Q: What does r²SCAN+rVV10, quasi-harmonic to first order give for chalcopyrite CdSiAs2 in I-42d, No. 122?
A: The thermal expansion coefficient along the c axis at 300 K calculated with r2SCAN is -0.1 ppm/°C.